When PbRhH2F8 (space group C2/m, #12) is calculated with r²SCAN+rVV10, the electron effective mass me* at 2° to [10−1] is 13 m0, the electron effective mass me* at 12° to [101] is 17 m0 and the conduction-band effective mass along b is 34 m0.

When In3SbTe3 (space group Cm, #8) is calculated with r²SCAN+rVV10, the cell volume per atom is 36.0 Å³/atom.

We ran PET-OMAD-S (machine-learned potential) on MgZn2CdS3Se (space group Cm, #8) and found that its bulk modulus B0 is 63 GPa.

When a (001) slab of Sc3Se2S (space group Immm, #71) (film 17.1 angstroms in thickness) is calculated with HSE06, the near-Fermi-level density of states (DOS, window half-width ≈ 0.2 eV) is 0.376 states/eV per atom.

We ran r²SCAN+rVV10 on C5H8O4 (space group C2/c, #15) and found that its me* (DOS) is 12 m0, its Nc at 300 K is 1e+21 cm^-3, its splitting between the lowest and second-lowest conduction bands is 0.04 eV, its hole effective mass mp* is 2.6 m0, its effective hole mass for density of states calculations is 7.8 m0 and its effective DOS Nv (T = 300 K) is 5.5e+20 cm^-3.

When recoil-free γ-ray resonance absorption by antimony-121 in Sr2Pd4PtSb3 (space group P-4m2, #115) is calculated with r2SCAN, the average isomer shift relative to InSb is 1.08 mm/s.

We ran r2SCAN on ScPd2Zn3 (space group P6/mmm, #191) and found that its lightness (L*) is 74, its color coordinate a* is 10, its CIE 1976 b* coordinate is 1 and its CIELAB chroma C* is 10.

We ran r2SCAN on CsLiHfF6 (space group P312, #149) and found that its me* is 0.60 m0.

We ran r²SCAN shifted to the HSE06 gap on phenakite-type lithium selenate and found that its index of refraction at 589 nm for light polarized perpendicular to the c-axis is 1.61 and its n (E ∥ c, λ = 589 nm) is 1.62.

When Bi2GeS (space group I-42d) is calculated with HSE06, the cell volume per atom is 34.5 Å³/atom.

We ran r²SCAN+rVV10 on YPSe3S (space group P-1, #2) and found that its cell volume per atom is 26.6 Å³/atom.

When NbRuTe2 (space group P2_1/c, #14) is calculated with r²SCAN+rVV10, the DOS at EF with SOC is 0.84 per eV per atom.